Calculated properties

Zn2Ge5N8 (P-42m)
functional: DFT-r2SCAN
unit cell volume: 172.9 Å³
number of atoms in the cell: 15

La2NiGa10 (I4/mmm)
functional: DFT-r2SCAN
unit cell volume: 492.2 Å³
number of atoms in the cell: 26

HfNiSi3 (P2/m)
functional: SevenNet-l3i5 (machine-learned potential)
unit cell volume (Z = 2): 147.7 Å³
volume per atom: 14.77 Å³

BeSnPAs (I212121)
functional: PET-MAD-S 1.6 (machine-learned potential)
unit cell volume (16 atoms): 337.4 Å³

Mn3NiAs (P-4m2)
functional: DFT-PBEsol
remark: doubtful
unit cell volume (Z = 1): 80.67 Å³
volume per atom: 16.13 Å³

scandium orthoniobate (ScNbO4) (Pmn21)
functional: PET-OMat-S (machine-learned potential)
unit cell volume (12 atoms): 143.8 Å³

hexagonal dinickel phosphide
functional: DFT-PBEsol
unit cell volume: 96.93 Å³
number of formula units Z: 3
volume per atom: 10.77 Å³

FeCrO3 (R-3)
functional: r²SCAN+U
unit cell volume (hexagonal axes): 298.2 Å³
number of atoms in the cell: 30
volume per atom: 9.940 Å³

aluminium orthovanadate (AlVO4) (I-4m2)
functional: PET-OMAD-S (machine-learned potential)
unit cell volume: 121.2 Å³
number of atoms in the cell: 12

sodium metatantalate (NaTaO3) (R-3)
functional: DFT-r2SCAN
unit cell volume (hexagonal axes): 384.0 Å³
number of atoms in the cell: 30

In3Al2As5 (R3m)
functional: MACE-MPA-0 (machine-learned potential)
unit cell volume (hexagonal axes, 30 atoms): 809.1 Å³

NbCoPd (Imm2)
functional: DFT-PBEsol
unit cell volume: 84.76 Å³
number of atoms in the cell: 6
volume per atom: 14.13 Å³

TiW2O8 (P-3m1)
functional: HSE06+D3
unit cell volume (11 atoms): 170.4 Å³

Mn2Fe2Al7 (C2/m)
functional: PET-OMat-S (machine-learned potential)
unit cell volume (22 atoms): 297.4 Å³

Na4RuIr3Ge4 (P-4m2)
functional: DFT-r2SCAN
unit cell volume: 235.2 Å³
number of atoms in the cell: 12

BaCuYSe3 (P21/m)
functional: DFT-PBEsol
unit cell volume: 311.8 Å³
number of formula units Z: 2

hafnium(III) nitride (HfN) (P63/mmc)
functional: PET-OMat-S (machine-learned potential)
unit cell volume: 46.86 Å³
number of formula units Z: 2
volume per atom: 11.71 Å³

In2PBr (P-6m2)
functional: rev-vdW-DF2
unit cell volume (8 atoms): 283.4 Å³
volume per atom: 35.42 Å³

In2GaN2Sb (P3m1)
functional: PET-OMAD-S (machine-learned potential)
unit cell volume (6 atoms): 111.4 Å³

magnesium fluorotitanate (MgTiF6) (Fm-3m)
functional: AM05
unit cell volume (Z = 4): 461.1 Å³

Ag2ZnRuO4 (P-1)
functional: DFT-r2SCAN
unit cell volume: 199.4 Å³
number of formula units Z: 2

ZrNiGe2 (Pmn21)
functional: SevenNet-0 (machine-learned potential)
unit cell volume (Z = 2): 132.5 Å³

orthorhombic plumbous chloride
functional: vdW-DF-cx
unit cell volume: 306.8 Å³
number of atoms in the cell: 12

Ga2Al2As3Sb (Cmm2)
functional: DFT-PBEsol
unit cell volume: 388.6 Å³
number of formula units Z: 2

ordered Ta0.4Nb0.6As (C2/m)
functional: DFT-PBEsol
unit cell volume: 366.6 Å³
number of atoms in the cell: 20

YPtSb (F-43m)
functional: DFT-PBE
unit cell volume (12 atoms): 290.0 Å³
volume per atom: 24.16 Å³

Sb2Te3 (R-3m)
functional: PET-OMAD-S+D3(BJ) (machine-learned potential)
unit cell volume (hexagonal axes, 15 atoms): 444.3 Å³

Mg2(CH2O2N)(BO3) (C2)
functional: r²SCAN+rVV10
unit cell volume (Z = 4): 523.2 Å³
volume per atom: 10.90 Å³

carborundum (SiC) (Cmc21)
functional: DFT-r2SCAN
unit cell volume: 263.3 Å³
number of atoms in the cell: 24

Fe3Ir3Co8 (Cmmm)
functional: DFT-PBEsol
unit cell volume: 319.2 Å³
number of formula units Z: 2

PtCuNi2Al4 (Amm2)
functional: DFT-PBEsol
unit cell volume (Z = 2): 202.8 Å³
volume per atom: 12.68 Å³

tantalum(IV) carbide (TaC) (P63/mmc)
functional: rev-vdW-DF2
unit cell volume (Z = 2): 52.18 Å³